| compound | symmetry | functional | result |
|---|---|---|---|
| rhombohedral LiBiS3 | R-3c, no. 167 | DFT-PBEsol | cell volume V (hexagonal axes, 30 atoms) 648.5 Å³ |
| Ir4In4AlB | C2/m | hybrid DFT (HSE06) | cell volume V (20 atoms) 333.6 Å³ |
| Sr2HfTiO6 | Fm-3m | SevenNet-l3i5 (machine-learned potential) | cell volume V 527.8 Å³; number of formula units Z 4; volume per atom 13.20 Å³ |
| Ni3Pd3In2Sn4 | Imm2 | DFT-PBEsol | cell volume V 443.8 Å³; number of atoms in the cell 24 |